## AuNbTaC (space group R3m)
r²SCAN results
average partial charge on tantalum by Bader partitioning: 1.64 e
average partial charge on niobium by Bader partitioning: 1.36 e
average partial charge on gold by Bader partitioning: -1.02 e
average partial charge on carbon by Bader partitioning: -1.97 e

## MoFeRh6 (space group P4/mmm)
r²SCAN results
average partial charge on molybdenum by Bader partitioning: 1.07 e
average partial charge on iron by Bader partitioning: 0.77 e
average partial charge on rhodium by Bader partitioning: -0.31 e

## PrMn2Si2 (space group I4/mmm)
r²SCAN results
average partial charge on praseodymium by Bader partitioning: 1.51 e
average partial charge on manganese by Bader partitioning: 0.35 e
average partial charge on silicon by Bader partitioning: -1.10 e

## Ag5YSr2S6 (space group C2/m)
r²SCAN results
average partial charge on silver by Bader partitioning: 0.34 e
average partial charge on strontium by Bader partitioning: 1.55 e
average partial charge on yttrium by Bader partitioning: 2.03 e
average partial charge on sulfur by Bader partitioning: -1.14 e

## ZnAu4Ca2Ge3 (space group P-4m2)
r²SCAN results
average partial charge on calcium by Bader partitioning: 1.47 e
average partial charge on gold by Bader partitioning: -0.91 e
average partial charge on zinc by Bader partitioning: 0.40 e
average partial charge on germanium by Bader partitioning: 0.10 e

## SrAgZnAl2 (space group Imm2)
r²SCAN results
average partial charge on strontium by Bader partitioning: 1.36 e
average partial charge on silver by Bader partitioning: -0.98 e
average partial charge on zinc by Bader partitioning: -0.85 e
average partial charge on aluminum by Bader partitioning: 0.23 e

## Pt14RhFe (space group Amm2)
r²SCAN results
average partial charge on iron by Bader partitioning: 1.03 e
average partial charge on rhodium by Bader partitioning: 0.18 e
average partial charge on platinum by Bader partitioning: -0.09 e

## TcNaCsCl6 (space group P-31c)
r²SCAN+rVV10 results
average partial charge on cesium by Bader partitioning: 0.90 e
average partial charge on sodium by Bader partitioning: 0.88 e
average partial charge on technetium by Bader partitioning: 1.75 e
average partial charge on chlorine by Bader partitioning: -0.59 e

## Mg3Pd2Ga9 (space group Immm)
r²SCAN results
average partial charge on magnesium by Bader partitioning: 1.60 e
average partial charge on palladium by Bader partitioning: -0.93 e
average partial charge on gallium by Bader partitioning: -0.33 e

## SrLiSb (space group Pnma)
r²SCAN+rVV10 results
average partial charge on lithium by Bader partitioning: 0.86 e
average partial charge on strontium by Bader partitioning: 1.38 e
average partial charge on antimony by Bader partitioning: -2.24 e

## Au4Nb5Si4 (space group I4/m)
r²SCAN results
average partial charge on niobium by Bader partitioning: 0.98 e
average partial charge on gold by Bader partitioning: -0.91 e
average partial charge on silicon by Bader partitioning: -0.31 e

## Ba4Cu (space group I4/m)
r²SCAN results
average partial charge on barium by Bader partitioning: 0.41 e
average partial charge on copper by Bader partitioning: -1.66 e